Calculated properties

With r2SCAN meta-GGA, we obtain for Pd5Zn [Cmcm] (remark: the magnetic order is undecided) a total spin moment of 0.51 μB per formula unit. Calculations on CoFeNi2 [P4/mmm, #123] with DFT-LDA yield a net moment of 5.51 μB/formula unit. With GGA-PBE, we obtain for monoclinic rubidium tantalate [C2/m, #12] a magnetic moment of 0.00 μB per formula unit. With HSE06 hybrid DFT, we obtain for O8PbW2 [P2/c, #13] a magnetic moment of 0.00 μB/formula unit. Calculations on Co3Pt2Mn [P4/mmm] with LAK (remark: another spin order may be lower) yield a net moment per formula unit of 9.78 μB. Calculations on zirconium(II) iodide [Pmn21, #31] with r2SCAN+rVV10 yield a total spin moment of 0.00 μB per formula unit. Calculations on ZnAl2O4 [R-3] with r2SCAN0 yield a net magnetic moment per f.u. of 0.00 μB. Calculations on Sr3Ru2O7 [I4/mmm] with HSE06 hybrid DFT yield a net moment per formula unit of 4.00 μB. Calculations on Bi2S6Tl2U [C2/m, #12] with r2SCAN+rVV10 yield a total spin moment of 0.00 μB/formula unit. Calculations on CuLa2O5Y [Pmmm, #47] with r2SCAN meta-GGA yield a magnetic moment of 0.00 μB per formula unit. Calculations on epsilon-diiron trioxide with HSE06 hybrid DFT yield a magnetic moment of 0.00 μB/formula unit. Calculations on digallium monoxide [Pca21, #29] with r2SCAN meta-GGA yield a total magnetic moment per formula unit of 0.00 μB. With r2SCAN+rVV10, we obtain for Tl4V2O6(OH)2·H2O [C2] a magnetic moment of 0.00 μB per formula unit. With r2SCAN meta-GGA, we obtain for mertieite (Pd8Sb3) a net magnetic moment per f.u. of 0.00 μB. Calculations on IrAuSn2 [P-3m1] with r2SCAN+rVV10 yield a net magnetic moment of 0.00 μB/formula unit. Calculations on NbNiO4 [P2/c, #13] with r2SCAN meta-GGA yield a magnetic moment of 1.00 μB/formula unit. Calculations on Hf2NbO8V [Cmm2, #35] with DFT-LDA (remark: another spin order may be lower) yield a net moment per formula unit of 2.00 μB. With r2SCAN+rVV10, we obtain for AgMg4In4SnTe12 [C2] a magnetic moment of 0.00 μB per formula unit. With r2SCAN+rVV10, we obtain for Al2InNaS4 [P4/mcc, #124] a net moment per formula unit of 0.00 μB. Calculations on AlC2Zr4 [P63/mmc, #194] with r2SCAN meta-GGA yield a total magnetic moment per formula unit of 0.00 μB. Calculations on K2AgP [Cmcm] with r2SCAN+rVV10 yield a total spin moment of 0.00 μB/formula unit. With GGA-PBE, we obtain for FeNiGe [P63/mmc] (remark: not the ground state) a net moment per formula unit of 2.12 μB. Calculations on Al2Mn7 [P-3m1, #164] with GGA-PBEsol (remark: doubtful; another spin order may be lower) yield a net magnetic moment of 2.30 μB per formula unit. Calculations on Hf6N6Pb2Sc [P-3m1, #164] with r2SCAN meta-GGA yield a net moment of 0.00 μB/formula unit.